Li2SiO3 (Cmc21), +3.6% uniaxial strain along [010] by GGA-PBEsol → longest center-to-vertex distance in the O coordination polyhedron 1.696 Å, average strain perpendicular to the loading direction -0.834 %
GaO (Imm2), +1% uniaxial strain along [010] by r²SCAN → longest center-to-vertex distance in the O coordination polyhedron 1.897 Å, average strain perpendicular to the loading direction -0.190 %
Na<sub>8</sub>Mo<sub>2</sub>N<sub>4</sub>SO<sub>3</sub> (P1), at 5 GPa by r²SCAN → longest center-to-vertex distance in the O coordination polyhedron 1.886 Å, relative volume change -8.900 %
WAlO<sub>4</sub> (Cmmm), -3% uniaxial strain along [001] by r²SCAN → longest center-to-vertex distance in the O coordination polyhedron 1.994 Å, average strain perpendicular to the loading direction 0.794 %